{"compound": "Zr8N2O3", "space_group": "C2/m", "system": "(110) slab, 5.5 Å thin film", "method": "DFT (PBEsol)", "surface energy [J/m²]": 2.05}
{"compound": "CuMnO2 (copper manganese oxide)", "space_group": "C2/m", "system": "(31-1) slab, outermost layer CuMnO2, subsurface CuMnO2", "method": "r2SCAN+U", "surface energy [J/m²]": 1.05}
{"compound": "NiTi(BO3)2", "space_group": "R-3", "system": "(0001) slab", "method": "r2SCAN+U", "surface energy [J/m²]": 1.06}
{"compound": "Tl3GeTe3", "space_group": "P-1", "system": "(100) slab", "method": "r2SCAN+rVV10", "surface energy [J/m²]": 0.32}
{"compound": "ThAu2Ge2 (thorium gold germanide)", "space_group": "I4/mmm", "system": "(001) slab, outermost layer half a plane of Au, subsurface Ge", "method": "r2SCAN meta-GGA", "surface energy [J/m²]": 0.58}
{"compound": "Mg-Sc-Au compound MgScAu2", "space_group": "Fm-3m", "system": "(110) slab, 7.0 Å thin film", "method": "PET-OMat-S (machine-learned potential)", "surface energy [J/m²]": 1.00}
{"compound": "LiHg2GaS4 (lithium mercury gallium sulfide)", "space_group": "I-4", "system": "(100) slab", "method": "r2SCAN+rVV10", "surface energy [J/m²]": 0.62}
{"compound": "PoSe3", "space_group": "P2_1/m", "system": "(001) slab", "method": "r2SCAN+rVV10", "remark": "perhaps lowered by a distortion", "surface energy [J/m²]": 0.19}
{"compound": "GdZnGa", "space_group": "P63/mmc", "system": "(10-12) surface", "method": "r2SCAN meta-GGA", "surface energy [J/m²]": 1.16}
{"compound": "Ba4La4AlTi7O21N3", "space_group": "P1", "system": "(1-10) slab", "method": "r2SCAN meta-GGA", "surface energy [J/m²]": 1.12}
{"compound": "Y4PdAg2Ga", "space_group": "R-3m", "system": "(10-11) surface, ending in half a plane of Pd over Y", "method": "r2SCAN meta-GGA", "surface energy [J/m²]": 1.27}
{"compound": "beryllium hydride", "space_group": "I-42d", "system": "(110) slab, 13.9 Å thin film", "method": "PBEsol+D3", "surface energy [J/m²]": 1.20}
{"compound": "dicopper trioxide", "space_group": "Fdd2", "system": "(001) slab", "method": "r2SCAN+U", "remark": "may be polar", "surface energy [J/m²]": 0.90}
{"compound": "Zn2Sn2SbAs3", "space_group": "C2", "system": "(40-1) slab", "method": "r2SCAN+rVV10", "surface energy [J/m²]": 0.77}
{"compound": "ScInO3 (scandium indium oxide)", "space_group": "R-3", "system": "(0001) slab, outermost layer In, subsurface 3 O", "method": "r2SCAN meta-GGA", "surface energy [J/m²]": 1.37}
{"compound": "Ca2CdZnS4 (calcium cadmium zinc sulfide)", "space_group": "I-42m", "system": "(102) slab", "method": "r2SCAN meta-GGA", "surface energy [J/m²]": 0.48}
{"compound": "ullmannite-type IrSbSe", "space_group": "P213", "system": "(110) surface", "method": "r2SCAN meta-GGA", "surface energy [J/m²]": 1.53}
{"compound": "AgFe(SeO4)2", "space_group": "C2/m", "system": "(10-1) slab", "method": "r2SCAN+U", "surface energy [J/m²]": 0.39}
{"compound": "CaIr2GaSi", "space_group": "P4/nmm", "system": "(201) surface", "method": "r2SCAN meta-GGA", "surface energy [J/m²]": 1.60}
{"compound": "Fe7Ge3 (iron germanide)", "space_group": "C2/m", "system": "(100) slab", "method": "r2SCAN meta-GGA", "surface energy [J/m²]": 1.39}
{"compound": "Rh3Ga7", "space_group": "Im-3m", "system": "(321) surface", "method": "r2SCAN meta-GGA", "surface energy [J/m²]": 1.07}
{"compound": "bismuth platinate", "space_group": "Fd-3m", "system": "(100) slab, outermost layer half a plane of Bi2Pt2, subsurface O", "method": "r2SCAN meta-GGA", "surface energy [J/m²]": 1.19}
{"compound": "NiMnO2(OH)", "space_group": "Cmc2_1", "system": "(001) slab", "method": "r2SCAN meta-GGA", "remark": "may be polar", "surface energy [J/m²]": 1.20}
{"compound": "Sc2ZrN2", "space_group": "P-3m1", "system": "(10-12) surface", "method": "r2SCAN+rVV10", "surface energy [J/m²]": 1.65}